Calculated properties

According to r²SCAN, Ga₅N₂PAs₂ [R3m] has a unit cell volume (hexagonal axes) of 523.2 Å³, a number of atoms in the cell of 30 and a volume per atom of 17.44 Å³.